DFT results

Calculations on ZrNi2Si2 [I4/mmm] with HSE yield a volume of the unit cell (10 atoms) of 135.0 Å³ and a volume per atom of 13.50 Å³.
With AM05, we obtain for hcp hafnium [P6₃/mmc] a volume of the unit cell of 43.09 Å³, a number of atoms in the cell of 2 and a volume per atom of 21.54 Å³.
Calculations on orthorhombic Ru₂NbTa₃ [Amm2] with GGA-PBEsol yield a volume of the unit cell of 194.4 Å³ and a number of formula units Z of 2.
With MACE-MPA-0 (machine-learned potential), we obtain for tetragonal ZnCoY₂ [P4/mmm] a volume of the unit cell of 83.72 Å³ and a number of formula units Z of 1.
With r2SCANh, we obtain for Ag32O15N16TeS8 [P1] a volume of the unit cell (Z = 1) of 1103 Å³.
Calculations on tetragonal gadolinium cuprate (Gd₂CuO₄) [I4/mmm] with r2SCAN+D4 yield a volume of the unit cell of 177.1 Å³ and a number of formula units Z of 2.
Calculations on monoclinic Zn₂GeSi₂O₈ [C2/m] with rigid-ion Morse (force field) (remark: doubtful: it relaxed to a cell whose proportions differ from the given one's by over 8%) yield a volume of the unit cell of 266.5 Å³ and a number of formula units Z of 2.
With r²SCAN, we obtain for villiaumite (sodium fluoride) a volume of the unit cell of 96.96 Å³ and a number of formula units Z of 4.
With SevenNet-l3i5 (machine-learned potential), we obtain for Ta4V2C3N3 [P-62m] a volume of the unit cell (Z = 1) of 125.1 Å³.
Calculations on Cr4TiC5 [R-3m] with PET-OMat-S (machine-learned potential) yield a volume of the unit cell (hexagonal axes) of 263.0 Å³, a number of atoms in the cell of 30 and a volume per atom of 8.768 Å³.
Calculations on orthorhombic CrGa₂SbO₈ [Cmmm] with r2SCAN+U yield a volume of the unit cell of 244.1 Å³ and a number of formula units Z of 2.
Calculations on CuBi [P63/mmc] with GGA-PBE yield a volume of the unit cell of 87.87 Å³ and a number of atoms in the cell of 4.
With HSE06+D3, we obtain for orthorhombic PbCsI₂Br [Pnma] a volume of the unit cell of 863.8 Å³, a number of formula units Z of 4 and a volume per atom of 43.19 Å³.
Calculations on orthorhombic Pd₇Ni₂ [Fmmm] with MACE-MPA-0 (machine-learned potential) yield a volume of the unit cell of 522.4 Å³ and a number of formula units Z of 4.
With MACE-MPA-0 (machine-learned potential), we obtain for rhombohedral CoRh [R-3m] a volume of the unit cell (hexagonal axes, Z = 3) of 77.76 Å³.
With r²SCAN, we obtain for Ba3Ti4F18 [P-1] a volume of the unit cell (25 atoms) of 416.8 Å³.
With HISS, we obtain for orthorhombic NbTaAs₂O₁₀ [Amm2] a volume of the unit cell of 406.8 Å³ and a number of formula units Z of 2.
Calculations on trigonal AlGaAsP [P3m1] with r²SCAN yield a volume of the unit cell of 86.24 Å³, a number of formula units Z of 1 and a volume per atom of 21.56 Å³.
With r2SCAN+D3(BJ), we obtain for monoclinic Mo₂S₃Te [Cm] a volume of the unit cell of 237.0 Å³ and a number of atoms in the cell of 12.
With GGA-PBE, we obtain for molybdomenite (lead selenite) a volume of the unit cell of 169.0 Å³ and a number of atoms in the cell of 10.
With GFN1-xTB (tight binding), we obtain for orthorhombic Si₃C [Pmn2₁] a volume of the unit cell of 128.5 Å³ and a number of formula units Z of 2.
Calculations on Cs2LaSb4O12Cl [R-3] with r2SCAN+rVV10 yield a volume of the unit cell (hexagonal axes, 60 atoms) of 1117 Å³ and a volume per atom of 18.61 Å³.
Calculations on tetragonal AlMnSc₂C [P4/mmm] with GGA-PBEsol yield a volume of the unit cell (Z = 1) of 74.53 Å³ and a volume per atom of 14.91 Å³.
With MACE-MPA-0 (machine-learned potential), we obtain for cubic Al₄Cu₇CoMn₄ [P-43m] a volume of the unit cell of 206.3 Å³, a number of atoms in the cell of 16 and a volume per atom of 12.89 Å³.